Formula; Space group; System; Method; Remark; Result
Cd3Zn2TeSe4; Imm2; at 300 K; r2SCAN+rVV10; -; "force from third-order IFCs as % of that from second-order IFCs at classical thermal displacements 22; percentage contribution of four-phonon processes to the scattering of heat-carrying phonons 18; percentage of κ_lat carried by phonon coherences 5"
Ag2PS3; P2_1/c; -; r²SCAN; -; "E_hull 0.0 meV atom⁻¹; cohesive energy (E_coh) 3.27 eV per atom; mass per unit volume 4.42 g/cm3"
NbFe10Co16Ni8Ga13; Pmm2; (001)-oriented surface; r²SCAN; on the NbNi4Ga3 side of (001), N next to Nb, H to Nb and Ni; "Ea(NH3* dissociation, r2SCAN) 0.97 eV; r²SCAN transition state energy for dissociative chemisorption of NH3 -0.32 eV"
HfGeO4; Pmmm; -; r²SCAN; -; frequency of the lowest Γ-point optical mode (negative values denote imaginary frequencies) 58.26 1/cm
C5H9N9O2S; P-1; -; r2SCAN+rVV10; -; "2p-projected electron count per N site in the occupied bands 3.3; band center ε_2p − E_VBM of occupied N states -4.71 eV; 3p-projected electron count per S site in the occupied bands 2.7; band center ε_3p − E_VBM of occupied S states -4.22 eV"
CdPt4Zn3; I4/mmm; -; GGA-PBEsol; -; "frequency of the lowest Γ-point optical mode (negative values denote imaginary frequencies) 74.46 1/cm; reflectance (589 nm) 55.72 %; n at 589 nm 2.376; imaginary refractive index (589 nm) 3.173; n at 193 nm 1.661; imaginary refractive index (193 nm) 1.812"
La2Rh3Ge; R-3m; -; r²SCAN; -; "mass per unit volume 9.61 g/cm3; E_hull (compound itself excluded from the hull) 16 meV atom⁻¹; cohesive energy (E_coh) 5.55 eV per atom; N(EF) 0.47 per eV per atom"
La2Y3Ge4; P21/c; -; r²SCAN; -; "saturation magnetic polarisation Js 0.020 T; spin polarization at the Fermi level -31 %"